DFT results

Compound  Space group  Method  Result
Sc₂Ge₂O₇  No. 14  r2SCAN meta-GGA  conventional cell volume (Z = 2) 271.7 Å³
La₂PdZnO₆  No. 148  DFT (PBEsol)  conventional cell volume (hexagonal axes) 365.0 Å³; number of formula units Z 3; volume per atom 12.17 Å³
MgCd₃SeS₃  No. 38  MN15  conventional cell volume (16 atoms) 401.9 Å³
Hf₂Zr₂CN₃  No. 166  r2SCAN meta-GGA  conventional cell volume (hexagonal axes, 24 atoms) 289.4 Å³